DFT results

Within DFT-HSE06, gallium substituting for zirconium adjacent to gallium substituting for zirconium in m-ZrO$_{2}$ (remark: the host may rearrange around Ga_Zr(+2)) is found to have a binding energy (positive if they attract) (Fermi level at the host's own trapped hole's level) of 0.82 eV.

Titanium substituting for gallium adjacent to zirconium substituting for gallium in beta-Ga$_{2}$O$_{3}$ was studied in DFT-HSE06, where its binding energy (positive if they attract) (Fermi level at the host's own trapped hole's level) equals -0.29 eV, its binding energy (positive if they attract) (Fermi level at mid-gap) equals -0.29 eV, its binding energy (positive if they attract) (Fermi level at the conduction band's bottom) equals 0.09 eV and its binding energy (positive if they attract) (between neutral defects) equals 0.09 eV.

Within DFT-HSE06, oxygen substituting for sulfur adjacent to titanium substituting for molybdenum in 2H-MoS$_{2}$ is found to have a binding energy (positive if they attract) (Fermi level at the valence band's top) of 0.43 eV, a binding energy (positive if they attract) (Fermi level at mid-gap) of 0.30 eV, a binding energy (positive if they attract) (Fermi level at the conduction band's bottom) of 0.30 eV and a binding energy (positive if they attract) (between neutral defects) of 0.43 eV.

Within DFT-HSE06, Ca on Hf's site next to Sr on Hf's site in monoclinic HfO2 (space group P21/c) is found to have a binding energy (positive if they attract) (Ca_Hf(-2) + Sr_Hf(-2) → Ca_Hf–Sr_Hf(-4)) of -0.78 eV.

Aluminum substituting for gallium adjacent to a gallium vacancy in monoclinic ZnGaInO$_{4}$ (space group #10) (compositionally ordered alloy) was studied in PBE0 (remark: Al_Ga–v_Ga can rearrange into a lower defect; v_Ga can rearrange into a lower defect), where its binding energy (positive if they attract) (Al_Ga(0) + v_Ga(-3) → Al_Ga–v_Ga(-3)) equals 0.05 eV.

Sc on Mg's site next to a vacancy of Mg in MgO (space group Fm-3m) was studied in PBE0, where its binding energy (positive if they attract) (Sc_Mg(+1) + v_Mg(+1) → Sc_Mg–v_Mg(+2)) equals 0.06 eV, its binding energy (positive if they attract) (Sc_Mg(+1) + v_Mg(0) → Sc_Mg–v_Mg(+1)) equals 0.35 eV, its binding energy (positive if they attract) (Sc_Mg(+1) + v_Mg(-1) → Sc_Mg–v_Mg(0)) equals 0.73 eV and its binding energy (positive if they attract) (Sc_Mg(+1) + v_Mg(-2) → Sc_Mg–v_Mg(-1)) equals 1.05 eV.

Si on Ge's site next to a vacancy of Ge in alpha-quartz GeO2 (space group P3121) was studied in DFT-HSE06 (remark: the host may rearrange around Si_Ge–v_Ge(-2); Si_Ge–v_Ge can rearrange into a lower defect; v_Ge can rearrange into a lower defect), where its binding energy (positive if they attract) (Si_Ge(0) + v_Ge(-2) → Si_Ge–v_Ge(-2)) equals -0.16 eV.

Within DFT-r2SCAN, germanium substituting for gallium adjacent to manganese substituting for gallium in α-GaN is found to have a binding energy (positive if they attract) (Ge_Ga(+1) + Mn_Ga(+1) → Ge_Ga–Mn_Ga(+2)) of -0.32 eV, a binding energy (positive if they attract) (Ge_Ga(+1) + Mn_Ga(0) → Ge_Ga–Mn_Ga(+1)) of 0.11 eV and a binding energy (positive if they attract) (Ge_Ga(+1) + Mn_Ga(-1) → Ge_Ga–Mn_Ga(0)) of 0.52 eV.